At the r2SCAN meta-GGA level, a film of La4Rh3 on AlAs(001) shows an interface energy E_int of -0.81 J/m².
According to r2SCAN meta-GGA, a film of LaZn on 4H-SiC(000-1) has an interface energy E_int of 1.54 J/m².
According to r2SCAN meta-GGA, a film of NbS on Si(111) has an interface energy E_int of 0.10 J/m².
At the r2SCAN meta-GGA level, a film of TiN on CdS(0001) shows an interface energy E_int of 0.489 J/m².
At the r2SCAN meta-GGA level, Hf5Si3 on GaN(0001) shows an interface energy E_int of 0.64 J/m².
At the r2SCAN meta-GGA level, a film of CaSi on BeTe(001) shows an interface energy E_int of -0.672 J/m².
According to r2SCAN meta-GGA, a film of Zn on α-Ga2O3(0001) has an interface energy E_int of 0.77 J/m².
At the r2SCAN meta-GGA level, a film of YB12 on Ga2AsP(001) shows an interface energy E_int of 1.40 J/m².
According to r2SCAN meta-GGA, a film of Au2Pb on ZnTe(110) has an interface energy E_int of 0.19 J/m².
At the r2SCAN meta-GGA level, WSi2 on AlSb(110) shows an interface energy E_int of 1.84 J/m².
According to r2SCAN meta-GGA, a film of Ti5Ge3 on SiGe(001) has an interface energy E_int of 1.15 J/m².
According to r2SCAN meta-GGA, a film of Dy on CdSe(0001) has an interface energy E_int of -2.65 J/m².